DFT results

crystal  symmetry  system  functional  mean IS (vs. metallic Ir) [mm/s]
Ir3Y4Ge  Pmm2  iridium-193 Mössbauer spectra  r2SCAN meta-GGA  1.80